DFT results

We ran r2SCAN+U+rVV10 on NiO2Cl [P-1] and found that its shortest O–O distance is 1.31 Å, its Ni–O nearest-neighbor distance is 1.96 Å and its Ni–Cl nearest-neighbor distance is 2.38 Å. We ran r²SCAN on the cerium nickel antimonide CeNiSb2 [P21/m] and found that its Ni–Sb nearest-neighbor distance is 2.52 Å, its Ce–Ni nearest-neighbor distance is 3.03 Å and its shortest Sb–Sb distance is 3.11 Å. We ran r²SCAN on inverse Heusler NiMn2Ge and found that its Mn–Ge nearest-neighbor distance is 2.56 Å, its shortest Mn–Mn distance is 2.56 Å and its Mn–Ni nearest-neighbor distance is 2.56 Å. When Sr5Si2As6 [Pbam] is calculated with r2SCAN+rVV10, the Si–As nearest-neighbor distance is 2.34 Å and the Sr–As nearest-neighbor distance is 3.05 Å. We ran r²SCAN on the lanthanum platinum gold germanide La2Pt3AuGe4 [P-4m2] and found that its Pt–Ge nearest-neighbor distance is 2.49 Å, its Au–Ge nearest-neighbor distance is 2.60 Å and its La–Ge nearest-neighbor distance is 3.32 Å. When La6In2CN [Fm-3m] is calculated with r²SCAN, the La–N nearest-neighbor distance is 2.59 Å, the La–C nearest-neighbor distance is 2.61 Å and the La–In nearest-neighbor distance is 3.68 Å. When C13H14O4 [P-1] is calculated with r2SCAN+rVV10, the H–O nearest-neighbor distance is 0.97 Å, the C–H nearest-neighbor distance is 1.07 Å, the shortest C–C distance is 1.20 Å and the C–O nearest-neighbor distance is 1.23 Å. When La10Sn3Te3 [P-62m] is calculated with r²SCAN, the La–Te nearest-neighbor distance is 3.24 Å, the La–Sn nearest-neighbor distance is 3.25 Å and the shortest La–La distance is 3.34 Å. When Ti3Mn4Ge4 [Immm] is calculated with r²SCAN, the Mn–Ge nearest-neighbor distance is 2.39 Å and the Ti–Ge nearest-neighbor distance is 2.72 Å. When the ruthenium platinum copper silicide RuPtCuSi [F-43m] is calculated with r²SCAN, the Pt–Cu nearest-neighbor distance is 2.55 Å, the Ru–Cu nearest-neighbor distance is 2.55 Å and the Ru–Si nearest-neighbor distance is 2.55 Å. When the Ta-Rh-Pt compound TaRhPt3 [C2/c] is calculated with r²SCAN, the shortest Pt–Pt distance is 2.73 Å and the Ta–Rh nearest-neighbor distance is 2.75 Å. When K3Zr(SO4)F5·H2O [P21/c] is calculated with r²SCAN, the H–O nearest-neighbor distance is 0.97 Å, the S–O nearest-neighbor distance is 1.46 Å, the H–F nearest-neighbor distance is 1.81 Å, the Zr–F nearest-neighbor distance is 2.01 Å and the K–F nearest-neighbor distance is 2.57 Å. We ran r²SCAN on the Nb-Au-Ga compound Nb12AuGa3 [Pmmm] and found that its shortest Nb–Nb distance is 2.53 Å, its Nb–Ga nearest-neighbor distance is 2.87 Å and its Nb–Au nearest-neighbor distance is 2.88 Å. We ran r²SCAN on LiCe3Pa3S8 [R-3m] and found that its Li–S nearest-neighbor distance is 2.73 Å, its Pa–S nearest-neighbor distance is 2.77 Å and its Ce–S nearest-neighbor distance is 2.85 Å. We ran r2SCAN+rVV10 on Tl7SbSe6 [R3] and found that its Sb–Se nearest-neighbor distance is 2.61 Å and its Tl–Se nearest-neighbor distance is 2.62 Å. When the barium bismuth gallium oxide BaBi2Ga2O7 [C2] is calculated with r²SCAN, the Ga–O nearest-neighbor distance is 1.83 Å, the Bi–O nearest-neighbor distance is 2.08 Å and the Ba–O nearest-neighbor distance is 2.71 Å. We ran r2SCAN+U+rVV10 on CrI2·2H2O [C2/m] and found that its O–H nearest-neighbor distance is 0.98 Å, its Cr–O nearest-neighbor distance is 2.02 Å and its H–I nearest-neighbor distance is 2.53 Å. When the La-Ni-Ga compound La3Ni6Ga2 [Im-3m] is calculated with r²SCAN, the Ni–Ga nearest-neighbor distance is 2.53 Å and the La–Ni nearest-neighbor distance is 2.83 Å. We ran r2SCAN+rVV10 on C9H4N3OSTl [P21/c] and found that its C–H nearest-neighbor distance is 1.08 Å, its C–N nearest-neighbor distance is 1.16 Å, its O–N nearest-neighbor distance is 1.29 Å, its shortest C–C distance is 1.39 Å, its C–S nearest-neighbor distance is 1.73 Å and its Tl–O nearest-neighbor distance is 2.63 Å. When the nickel ruthenium zinc germanide NiRuZnGe [F-43m] is calculated with r²SCAN, the Ni–Ge nearest-neighbor distance is 2.54 Å, the Ni–Zn nearest-neighbor distance is 2.54 Å and the Ru–Zn nearest-neighbor distance is 2.54 Å. We ran r²SCAN on VCs2O4H [Cmc21] and found that its O–H nearest-neighbor distance is 1.20 Å, its V–O nearest-neighbor distance is 1.68 Å and its Cs–O nearest-neighbor distance is 2.98 Å. When the V-Mn-Co-Ga compound V2MnCo3Ga2 [Pn-3m] is calculated with r²SCAN, the Mn–Ga nearest-neighbor distance is 2.49 Å, the V–Co nearest-neighbor distance is 2.49 Å and the V–Mn nearest-neighbor distance is 2.49 Å. We ran r2SCAN+rVV10 on C7H6O4N3S2Cl [P1] and found that its H–N nearest-neighbor distance is 1.02 Å, its C–H nearest-neighbor distance is 1.08 Å, its C–N nearest-neighbor distance is 1.30 Å, its shortest C–C distance is 1.38 Å, its O–S nearest-neighbor distance is 1.44 Å and its C–Cl nearest-neighbor distance is 1.72 Å. We ran r²SCAN on the Rb-Au compound Rb2Au3 [Immm] and found that its shortest Au–Au distance is 2.73 Å and its Rb–Au nearest-neighbor distance is 3.46 Å. When C8H6N2S6 [P21/c] is calculated with r2SCAN+rVV10, the C–H nearest-neighbor distance is 1.09 Å, the C–N nearest-neighbor distance is 1.37 Å, the shortest C–C distance is 1.38 Å and the C–S nearest-neighbor distance is 1.64 Å. When the Y-Cu-Pb compound Y5CuPb3 [P63/mcm] is calculated with r²SCAN, the Y–Cu nearest-neighbor distance is 2.85 Å and the Y–Pb nearest-neighbor distance is 3.14 Å. We ran r²SCAN on the Ca-Pd-Au-Ga compound Ca2PdAu3Ga4 [P-4m2] and found that its Au–Ga nearest-neighbor distance is 2.52 Å, its Pd–Ga nearest-neighbor distance is 2.55 Å and its Ca–Au nearest-neighbor distance is 3.25 Å. When Zr5In3B [P63/mcm] is calculated with r²SCAN, the Zr–B nearest-neighbor distance is 2.43 Å, the shortest Zr–Zr distance is 2.87 Å and the Zr–In nearest-neighbor distance is 2.98 Å. When the copper manganese selenide Cu3Mn3Se8 [R-3m] is calculated with r²SCAN, the Cu–Se nearest-neighbor distance is 2.37 Å and the Mn–Se nearest-neighbor distance is 2.51 Å. When the nickel gold antimonide NiAuSb [F-43m] is calculated with r²SCAN, the Ni–Au nearest-neighbor distance is 2.61 Å and the Ni–Sb nearest-neighbor distance is 2.61 Å. We ran r2SCAN+rVV10 on KLiGaI3 [P21/m] and found that its Li–I nearest-neighbor distance is 2.70 Å, its Ga–I nearest-neighbor distance is 3.07 Å and its K–I nearest-neighbor distance is 3.49 Å. We ran r²SCAN on Y7Ni3 [P63mc] and found that its Y–Ni nearest-neighbor distance is 2.76 Å.